Computed values

r²SCAN+U run on Ca₂HfMoO₆ (space group P2₁/c) finished: number of electrons in occupied 5d states per Hf atom = 1.8, occupied Hf 5d band center relative to the valence band maximum = -4.55 eV, number of electrons in occupied 4d states per Mo atom = 3.7, occupied Mo 4d band center relative to the valence band maximum = -3.91 eV, number of electrons in occupied 2p states per O atom = 5.1, occupied O 2p band center relative to the valence band maximum = -3.59 eV
r2SCAN run on Ti₄Ta₂C₃P₃ (space group C2/c) finished: number of electrons in occupied 3d states per Ti atom = 2.9, titanium 3d band centre (filled states only, Fermi level at zero) = -2.78 eV, number of electrons in occupied 5d states per Ta atom = 3.9, number of electrons in occupied 2p states per C atom = 3.4, carbon 2p band centre (filled states only, Fermi level at zero) = -3.79 eV, number of electrons in occupied 3p states per P atom = 3.8
r²SCAN+rVV10 run on Rb₃AuI₂ (space group Immm) finished: number of electrons in occupied 4p states per Rb atom = 6.0, occupied Rb 4p band center relative to the valence band maximum = -9.81 eV, number of electrons in occupied 5d states per Au atom = 10, occupied Au 5d band center relative to the valence band maximum = -0.96 eV, number of electrons in occupied 5p states per I atom = 5.7, occupied I 5p band center relative to the valence band maximum = -0.93 eV
r2SCAN run on Hf4MnRu3 (space group Pmmm) finished: number of electrons in occupied 5d states per Hf atom = 2.9, hafnium 5d band centre (filled states only, Fermi level at zero) = -2.47 eV, number of electrons in occupied 3d states per Mn atom = 6.0, manganese 3d band centre (filled states only, Fermi level at zero) = -0.95 eV, number of electrons in occupied 4d states per Ru atom = 7.4, ruthenium 4d band centre (filled states only, Fermi level at zero) = -2.54 eV
r2SCAN run on Ba₂Pt₆GaAs (space group R-3m) finished: number of electrons in occupied 5p states per Ba atom = 6.0, barium 5p band centre (filled states only, Fermi level at zero) = -13.48 eV, number of electrons in occupied 5d states per Pt atom = 9.1, platinum 5d band centre (filled states only, Fermi level at zero) = -3.00 eV, number of electrons in occupied 4s states per Ga atom = 1.2, gallium 4s band centre (filled states only, Fermi level at zero) = -7.48 eV
r2SCAN run on Y2Te4SO14 (space group P-1) finished: number of electrons in occupied 4d states per Y atom = 1.1, occupied Y 4d band center relative to the valence band maximum = -3.13 eV, number of electrons in occupied 5s states per Te atom = 1.4, occupied Te 5s band center relative to the valence band maximum = -7.85 eV, number of electrons in occupied 5p states per Te atom = 1.9, occupied Te 5p band center relative to the valence band maximum = -4.04 eV
r2SCAN run on PdTeSe (space group Pmn21) finished: number of electrons in occupied 4d states per Pd atom = 9.1, palladium 4d band centre (filled states only, Fermi level at zero) = -3.45 eV, number of electrons in occupied 5s states per Te atom = 1.9, tellurium 5s band centre (filled states only, Fermi level at zero) = -12.08 eV, number of electrons in occupied 5p states per Te atom = 3.9, tellurium 5p band centre (filled states only, Fermi level at zero) = -4.19 eV
r2SCAN run on In₂O(AsO₄) (space group P-1) finished: number of electrons in occupied 5s states per In atom = 0.7, occupied In 5s band center relative to the valence band maximum = -4.62 eV, number of electrons in occupied 5p states per In atom = 0.8, occupied In 5p band center relative to the valence band maximum = -3.63 eV, number of electrons in occupied 4s states per As atom = 0.6, occupied As 4s band center relative to the valence band maximum = -9.62 eV
r2SCAN run on Ca₂CoNi₂As₃ (space group Immm) finished: number of electrons in occupied 3d states per Co atom = 8.0, cobalt 3d band centre (filled states only, Fermi level at zero) = -1.85 eV, number of electrons in occupied 3d states per Ni atom = 9.0, nickel 3d band centre (filled states only, Fermi level at zero) = -1.79 eV, number of electrons in occupied 4s states per As atom = 1.7, arsenic 4s band centre (filled states only, Fermi level at zero) = -11.75 eV
r²SCAN+rVV10 run on LaMgAuTe₃ (space group P2₁/m) finished: number of electrons in occupied 5d states per La atom = 2.0, number of electrons in occupied 4f states per La atom = 0.2, occupied La 4f band center relative to the valence band maximum = -1.70 eV, number of electrons in occupied 5d states per Au atom = 9.7, occupied Au 5d band center relative to the valence band maximum = -4.48 eV, number of electrons in occupied 5s states per Te atom = 1.8
r2SCAN run on Sc₂V₄Ge₃C₃ (space group C2/c) finished: number of electrons in occupied 2p states per C atom = 3.3, carbon 2p band centre (filled states only, Fermi level at zero) = -3.99 eV
r²SCAN+rVV10 run on Tl₂HgGeCl₆ (space group P-1) finished: number of electrons in occupied 6s states per Tl atom = 2.0, occupied Tl 6s band center relative to the valence band maximum = -4.08 eV, number of electrons in occupied 6p states per Tl atom = 0.7, number of electrons in occupied 5d states per Hg atom = 10, occupied Hg 5d band center relative to the valence band maximum = -6.51 eV, number of electrons in occupied 4s states per Ge atom = 1.9
r²SCAN+rVV10 run on Cs₂EuSnCl₆ (space group Fm-3m) finished: number of electrons in occupied 5p states per Cs atom = 6.0, occupied Cs 5p band center relative to the valence band maximum = -10.51 eV, number of electrons in occupied 5d states per Eu atom = 1.0, occupied Eu 5d band center relative to the valence band maximum = -5.65 eV, number of electrons in occupied 4f states per Eu atom = 7.0, occupied Eu 4f band center relative to the valence band maximum = -0.08 eV
r²SCAN+U run on PaHfMoO₆ (space group P-31c) finished: number of electrons in occupied 4d states per Mo atom = 4.0, occupied Mo 4d band center relative to the valence band maximum = -2.33 eV, number of electrons in occupied 2p states per O atom = 4.8, occupied O 2p band center relative to the valence band maximum = -3.11 eV
r2SCAN run on Rh₆PtCu (space group C2/m) finished: number of electrons in occupied 4d states per Rh atom = 8.2, rhodium 4d band centre (filled states only, Fermi level at zero) = -2.94 eV, number of electrons in occupied 5d states per Pt atom = 8.8, platinum 5d band centre (filled states only, Fermi level at zero) = -4.08 eV, number of electrons in occupied 3d states per Cu atom = 9.7, copper 3d band centre (filled states only, Fermi level at zero) = -2.65 eV
r2SCAN run on Y3Ag2In4 (space group C2/m) finished: number of electrons in occupied 4d states per Y atom = 2.1, yttrium 4d band centre (filled states only, Fermi level at zero) = -2.09 eV, number of electrons in occupied 4d states per Ag atom = 9.7, silver 4d band centre (filled states only, Fermi level at zero) = -5.21 eV, number of electrons in occupied 5s states per In atom = 1.1, indium 5s band centre (filled states only, Fermi level at zero) = -6.16 eV
r2SCAN run on Sc₄MgRh₂Zn (space group R-3m) finished: number of electrons in occupied 3d states per Sc atom = 1.9, scandium 3d band centre (filled states only, Fermi level at zero) = -1.86 eV, number of electrons in occupied 4d states per Rh atom = 8.4, rhodium 4d band centre (filled states only, Fermi level at zero) = -2.62 eV, number of electrons in occupied 3d states per Zn atom = 9.9, zinc 3d band centre (filled states only, Fermi level at zero) = -7.41 eV
r2SCAN run on LaMnSi₂ (space group Cmcm) finished: number of electrons in occupied 5d states per La atom = 2.3, lanthanum 5d band centre (filled states only, Fermi level at zero) = -2.80 eV, number of electrons in occupied 4f states per La atom = 0.2, lanthanum 4f band centre (filled states only, Fermi level at zero) = -1.75 eV, number of electrons in occupied 3d states per Mn atom = 5.6, manganese 3d band centre (filled states only, Fermi level at zero) = -3.13 eV
r2SCAN run on TlZnP₃O₉ (space group Pbcm) finished: number of electrons in occupied 6s states per Tl atom = 2.0, occupied Tl 6s band center relative to the valence band maximum = -1.81 eV, number of electrons in occupied 6p states per Tl atom = 0.4, occupied Tl 6p band center relative to the valence band maximum = -3.10 eV, number of electrons in occupied 3d states per Zn atom = 10, occupied Zn 3d band center relative to the valence band maximum = -3.28 eV
r2SCAN run on Sr₃Pt₂Sn₄ (space group C2/m) finished: number of electrons in occupied 5d states per Pt atom = 9.3, platinum 5d band centre (filled states only, Fermi level at zero) = -3.11 eV, number of electrons in occupied 5s states per Sn atom = 1.6, tin 5s band centre (filled states only, Fermi level at zero) = -7.72 eV, number of electrons in occupied 5p states per Sn atom = 3.1, tin 5p band centre (filled states only, Fermi level at zero) = -2.82 eV
r²SCAN+rVV10 run on GeAs₄Se₈ (space group F-43m) finished: number of electrons in occupied 4s states per Ge atom = 1.3, occupied Ge 4s band center relative to the valence band maximum = -9.89 eV, number of electrons in occupied 4p states per Ge atom = 2.3, number of electrons in occupied 4s states per As atom = 1.9, occupied As 4s band center relative to the valence band maximum = -10.18 eV, number of electrons in occupied 4p states per As atom = 2.7
r2SCAN run on LaNiCN (space group P4/nmm) finished: number of electrons in occupied 5d states per La atom = 1.8, lanthanum 5d band centre (filled states only, Fermi level at zero) = -3.55 eV, number of electrons in occupied 4f states per La atom = 0.3, lanthanum 4f band centre (filled states only, Fermi level at zero) = -2.60 eV, number of electrons in occupied 3d states per Ni atom = 8.7, nickel 3d band centre (filled states only, Fermi level at zero) = -2.45 eV
r2SCAN run on LiBa2AlGe2 (space group Ibam) finished: number of electrons in occupied 5p states per Ba atom = 5.9, barium 5p band centre (filled states only, Fermi level at zero) = -14.22 eV, number of electrons in occupied 3p states per Al atom = 2.1, aluminum 3p band centre (filled states only, Fermi level at zero) = -4.19 eV, number of electrons in occupied 4s states per Ge atom = 1.5, germanium 4s band centre (filled states only, Fermi level at zero) = -7.99 eV
r²SCAN+U run on PrCu₃Fe₄O₁₂ (space group Im-3) finished: number of electrons in occupied 5d states per Pr atom = 1.2, occupied Pr 5d band center relative to the valence band maximum = -3.13 eV, number of electrons in occupied 3d states per Cu atom = 9.1, occupied Cu 3d band center relative to the valence band maximum = -3.90 eV, number of electrons in occupied 3d states per Fe atom = 5.6, occupied Fe 3d band center relative to the valence band maximum = -5.52 eV
r2SCAN run on Sr₃NiZn₃ (space group C2/m) finished: number of electrons in occupied 3d states per Ni atom = 9.2, nickel 3d band centre (filled states only, Fermi level at zero) = -1.46 eV, number of electrons in occupied 3d states per Zn atom = 10, zinc 3d band centre (filled states only, Fermi level at zero) = -7.31 eV
r²SCAN+U+rVV10 run on (O₂)Mn₂F₉ (space group C2/c) finished: number of electrons in occupied 3d states per Mn atom = 4.6, occupied Mn 3d band center relative to the valence band maximum = -3.54 eV, number of electrons in occupied 2p states per O atom = 3.3, occupied O 2p band center relative to the valence band maximum = -6.75 eV, number of electrons in occupied 2p states per F atom = 5.5, occupied F 2p band center relative to the valence band maximum = -2.19 eV
r2SCAN run on Sc₄SiTeSe₂ (space group P2/m) finished: number of electrons in occupied 3d states per Sc atom = 1.9, scandium 3d band centre (filled states only, Fermi level at zero) = -2.89 eV, number of electrons in occupied 3p states per Si atom = 3.4, silicon 3p band centre (filled states only, Fermi level at zero) = -2.21 eV, number of electrons in occupied 5s states per Te atom = 1.7, tellurium 5s band centre (filled states only, Fermi level at zero) = -12.72 eV
r2SCAN run on MgMnIr₄Ga₂ (space group P4/mmm) finished: number of electrons in occupied 3d states per Mn atom = 5.5, manganese 3d band centre (filled states only, Fermi level at zero) = -3.06 eV, number of electrons in occupied 5d states per Ir atom = 8.2, iridium 5d band centre (filled states only, Fermi level at zero) = -3.08 eV, number of electrons in occupied 4s states per Ga atom = 1.2, gallium 4s band centre (filled states only, Fermi level at zero) = -7.96 eV
r²SCAN+rVV10 run on Tl₂InSbBr₆ (space group R3) finished: number of electrons in occupied 5s states per Sb atom = 1.9, occupied Sb 5s band center relative to the valence band maximum = -8.44 eV, number of electrons in occupied 5p states per Sb atom = 2.2, number of electrons in occupied 4p states per Br atom = 5.3, occupied Br 4p band center relative to the valence band maximum = -2.71 eV
r²SCAN+U run on RbKPuF₆ (space group P-31c) finished: number of electrons in occupied 5f states per Pu atom = 4.6, occupied Pu 5f band center relative to the valence band maximum = -1.15 eV, number of electrons in occupied 2p states per F atom = 5.6, occupied F 2p band center relative to the valence band maximum = -2.96 eV
r2SCAN run on CoNi (space group C2) finished: number of electrons in occupied 3d states per Co atom = 7.7, cobalt 3d band centre (filled states only, Fermi level at zero) = -2.90 eV, number of electrons in occupied 3d states per Ni atom = 8.8, nickel 3d band centre (filled states only, Fermi level at zero) = -2.48 eV
r2SCAN run on MgPd₃Ag (space group C2/c) finished: number of electrons in occupied 4d states per Pd atom = 9.5, palladium 4d band centre (filled states only, Fermi level at zero) = -2.37 eV, number of electrons in occupied 4d states per Ag atom = 9.8, silver 4d band centre (filled states only, Fermi level at zero) = -4.69 eV